{"compound": "CoLaZn3", "space_group": "Pm-3m", "system": "pressure: 15 GPa", "method": "r²SCAN", "DOS within ~0.2 eV of E_F [states/eV per atom]": 0.553}
{"compound": "MnPt5", "space_group": "Cmmm", "method": "MS-B86bl", "DOS within ~0.2 eV of E_F [states/eV per atom]": 0.926, "spin polarization near E_F [%]": 15.81, "highest spin moment of any atom [Bohr magnetons]": 3.999}
{"compound": "PtSn4", "space_group": "Ccce", "method": "r²SCAN", "DOS within ~0.2 eV of E_F [states/eV per atom]": 0.285}
{"compound": "Sr2NiI", "space_group": "P21/m", "method": "r²SCAN", "DOS within ~0.2 eV of E_F [states/eV per atom]": 0.542}
{"compound": "La2Fe3", "space_group": "P-3m1", "system": "(10-10) surface, 3.5 Å film", "method": "HSE06", "DOS within ~0.2 eV of E_F [states/eV per atom]": 0.393, "spin polarization near E_F [%]": -11.18, "highest spin moment of any atom [Bohr magnetons]": 2.737}
{"compound": "cubic triniobium tin", "system": "uniaxially strained by +1.6% along [001]", "method": "HSE06", "DOS within ~0.2 eV of E_F [states/eV per atom]": 0.832, "strain energy per atom [meV per atom]": -6.297, "σ_uniaxial (tensile > 0) [GPa]": 0.292}
{"compound": "TaW3", "space_group": "P4/nmm", "method": "r²SCAN", "DOS within ~0.2 eV of E_F [states/eV per atom]": 0.324}
{"compound": "AsGeNi2Y", "space_group": "I4mm", "system": "cell parameters taken from YNi2GeP", "method": "vdW-DF3-opt1", "DOS within ~0.2 eV of E_F [states/eV per atom]": 0.428}
{"compound": "cupric oxide", "space_group": "P42/mmc", "method": "vdW-DF-cx", "DOS within ~0.2 eV of E_F [states/eV per atom]": 0.548, "⟨v_F⟩ [10⁵ m/s]": 2.987}
{"compound": "MgNSc2", "space_group": "P63/mmc", "system": "-1.5% isotropic strain within the (0001) plane", "method": "PBEsol", "DOS within ~0.2 eV of E_F [states/eV per atom]": 0.966, "strain energy per atom [meV per atom]": 5.891, "mean biaxial stress (tension positive) [GPa]": -3.545}
{"compound": "LaY5Al4", "space_group": "P4/mmm", "system": "(110) surface, 10.0 Å film", "method": "HSE06", "remark": "doubtful", "DOS within ~0.2 eV of E_F [states/eV per atom]": 0.568}
{"compound": "Ti8Ir", "space_group": "I4/mmm", "system": "at 12 GPa", "method": "LDA", "DOS within ~0.2 eV of E_F [states/eV per atom]": 1.639}